Computed values

tetragonal Mn₄NBr₅ in I4₁/a, no. 88
functional: r2SCAN+U+rVV10
magnetic moment per formula unit: 0.00 μB

LiSc5P4S2 in R-3m
functional: r2SCAN
magnetic moment per formula unit: 0.00 μB